- C9H13N3O3 (space group P-1, triclinic): r²SCAN+rVV10 mean Bader charge on carbon atoms 0.56 e, mean Bader charge on hydrogen atoms 0.09 e, mean Bader charge on oxygen atoms -1.20 e, mean Bader charge on nitrogen atoms -0.89 e
- indium ruthenium cobalt carbide InRuCo2C (space group Cmmm, orthorhombic): HISS electronic DOS in a window of about ±0.4 eV centered on the Fermi energy 0.190 states/eV per atom, spin polarization P close to the Fermi level 26.99 %, highest spin moment of any atom 1.620 μ_B
- Cu2BeGeTe4 (space group I-4, tetragonal): r²SCAN+rVV10 and r²SCAN C11 87.9 GPa, C12 46.1 GPa, C13 46.1 GPa, C33 85.9 GPa, C44 41.1 GPa, C66 41.7 GPa
- Zr-Au-Cu compound Zr2AuCu (space group I4/mmm, tetragonal): GGA-PBEsol softest optical mode frequency at q = 0 (negative if unstable) 101.4 1/cm, ab-plane electron-phonon resistivity at 300 K 25.06 micro-ohm cm, c-axis ρe-ph at 300 K 30.07 micro-ohm cm, EPC constant λ 0.985, electron mean free path at 300 K 2.808 nm
- SnSi3Ge4 (space group P3m1), at 1.5 GPa: GFN1-xTB (tight binding) softest optical mode frequency at q = 0 (negative if unstable) 33.70 1/cm
- niobium germanide NbGe (space group P2_13, cubic), dilute As dopant: r²SCAN As solution enthalpy -0.81 eV, heat of solution of arsenic at its solubility limit -0.07 eV, relaxation volume of the As solute -0.8 Å3
- chalcopyrite AgAlS2 (space group I-42d, tetragonal): r²SCAN effective e33 along the optimum direction 0.32 C/m2, maximum d33 over all directions 6.3 pC/N, largest shear component of the piezoelectric strain tensor 13.8 pC/N, absolute value of the hydrostatic piezoelectric modulus dh 0.0 pC/N, maximum longitudinal piezoelectric voltage coefficient g33* 88.8 mV m/N, largest electromechanical coupling k_t² 1.4 %
- triclinic ZnMoO4: r²SCAN electronic contribution to the dielectric constant 3.55, ε_ion 4.97, refractive index (RI) 1.88, linear birefringence 0.063, sub-gap reflectivity R 0.094, αe 9.45 Å³ per formula unit
- ordered Hg0.25Zn0.75Te (space group Amm2, orthorhombic): PET-OMAD-S (machine-learned potential) mean κ_lat (T = 300 K) 2.328 W/(m K), Tr(κL)/3 at 300 K with zero isotopic mass variance 2.361 W/(m K)
- Sr5Cu12MnSi6Se24 (space group C2): r²SCANh (remark: the magnetic order is undecided) maximum local magnetic moment 4.41 μ_B, spontaneous magnetization 0.05 T
- rubidium sodium magnesium arsenide RbNaMg2As2 (space group P4mm, tetragonal): r²SCAN + SOC electronic band gap at the r2SCAN+SOC level 1.28 eV
- iron palladium selenide FePd2Se6 (space group C2/m, monoclinic): r²SCAN+rVV10 occupation n_3d per Fe atom 6.5, Fe 3d-band center vs. EF (occupied states) -3.01 eV, occupation n_4d per Pd atom 8.7, Pd 4d-band center vs. EF (occupied states) -4.13 eV, occupation n_4p per Se atom 4.3, Se 4p-band center vs. EF (occupied states) -3.27 eV